Calculated properties

Within r²SCAN+rVV10, Rb3TaO4 [P213] is found to have a unit cell volume of 679.7 Å³ and a number of atoms in the cell of 32. tetragonal Mg2SnP2 [P-4m2] was studied in DFT-PBE, where its unit cell volume (Z = 1) equals 107.1 Å³.